First-principles data

compound & space group & theory & result \\
\hline
orthorhombic NH$_{4}$CaCl$_{3}$ & Pmc2$_{1}$, orthorhombic & r2SCAN shifted to the HSE06 gap & static index of refraction (electronic only) 1.63; high-frequency dielectric constant 2.65; refractive index at 589 nm 1.65; optical birefringence (λ → ∞) 0.003; Δn(589 nm) 0.003; V-number 47 \\
Cs6ZnF8 & R-3 & r2SCAN shifted to the HSE06 gap & static index of refraction (electronic only) 1.53; high-frequency dielectric constant 2.35; refractive index at 589 nm 1.54; optical birefringence (λ → ∞) 0.001; Δn(589 nm) 0.001; V-number 76 \\
RbIrF6 & R-3m & r2SCAN shifted to the HSE06 gap & static index of refraction (electronic only) 1.63; high-frequency dielectric constant 2.66; refractive index at 589 nm 1.65; optical birefringence (λ → ∞) 0.008; Δn(589 nm) 0.015; energy at which direct absorption first reaches 1 per micrometre 2.54 eV \\
Gd3Cu3Sb4 & I-43d & r2SCAN shifted to the HSE06 gap & static index of refraction (electronic only) 4.65; high-frequency dielectric constant 21.7; refractive index at 589 nm 4.77; energy at which direct absorption first reaches 1 per micrometre 0.74 eV; theoretical E$_{onset}$ − E$_{g}$ 0.29 eV; energy at which direct absorption first reaches 10 per micrometre 1.30 eV \\
Tl2SrZrSe4 & P2/m & r2SCAN+rVV10 shifted to the HSE06 gap & static index of refraction (electronic only) 2.98; high-frequency dielectric constant 8.87; refractive index at 589 nm 3.67; optical birefringence (λ → ∞) 0.397; Δn(589 nm) 1.093; energy at which direct absorption first reaches 1 per micrometre 1.63 eV \\
triclinic C$_{13}$H$_{9}$NO$_{5}$ & P$\bar{1}$, triclinic & r2SCAN+rVV10 shifted to the HSE06 gap & static index of refraction (electronic only) 1.82; high-frequency dielectric constant 3.31; refractive index at 589 nm 1.89; optical birefringence (λ → ∞) 0.533; Δn(589 nm) 0.642; V-number 14 \\
K3Mn2I2Cl5 & I4/mmm & r2SCAN+U+rVV10 shifted to the HSE06 gap & static index of refraction (electronic only) 1.79; high-frequency dielectric constant 3.22; refractive index at 589 nm 1.83; optical birefringence (λ → ∞) 0.038; Δn(589 nm) 0.045; V-number 31 \\
CaYb(CN2)Cl2 & Cm & r2SCAN shifted to the HSE06 gap & static index of refraction (electronic only) 1.88; high-frequency dielectric constant 3.53; refractive index at 589 nm 1.95; optical birefringence (λ → ∞) 0.241; Δn(589 nm) 0.261; V-number 15 \\